{"compound": "Ca4SrBaP2Sb2", "space_group": "I4mm", "method": "r2SCAN", "unit cell volume (20 atoms) [Å³]": 737.9, "volume per atom [Å³]": 36.90}
{"compound": "FeRh3Ni3", "space_group": "I4mm", "method": "r2SCAN", "remark": "doubtful", "volume of the conventional unit cell (14 atoms) [Å³]": 173.2}
{"compound": "SnCs2BrClI4", "space_group": "I4mm", "method": "r2SCAN", "unit-cell volume [Å³]": 769.1, "number of formula units Z": 2}
{"compound": "InAl2BSb4", "space_group": "R3m", "method": "PET-MAD-S 1.6 (machine-learned potential)", "volume of the conventional unit cell (hexagonal axes) [Å³]": 668.8, "number of atoms in the cell": 24}
{"compound": "In2Cu", "space_group": "P4/mmm", "method": "r2SCAN", "unit cell volume [Å³]": 61.08, "number of atoms in the cell": 3}
{"compound": "Al2Ni2TaTiSi2", "space_group": "Pmm2", "method": "SCAN+rVV10", "conventional cell volume (8 atoms) [Å³]": 108.2, "volume per atom [Å³]": 13.52}
{"compound": "In4PAsBiSb", "space_group": "Pm", "method": "r2SCAN", "unit cell volume [Å³]": 253.8, "number of formula units Z": 1}
{"compound": "YSc2InN4", "space_group": "P2/m", "method": "HSE06", "unit cell volume (Z = 1) [Å³]": 99.49}
{"compound": "pyrochlore lanthanum dititanate", "method": "r2SCAN", "volume of the unit cell (88 atoms) [Å³]": 1135}
{"compound": "Al6PdCa", "space_group": "P4/mmm", "method": "LAK", "unit cell volume [Å³]": 155.6, "number of atoms in the cell": 8, "volume per atom [Å³]": 19.45}
{"compound": "Sr2Al3InS8", "space_group": "Pm", "method": "PBE", "unit cell volume [Å³]": 347.0, "number of formula units Z": 1}
{"compound": "Co4Fe", "space_group": "C2/m", "method": "PET-OMat-S (machine-learned potential)", "conventional cell volume [Å³]": 110.4, "number of atoms in the cell": 10, "volume per atom [Å³]": 11.04}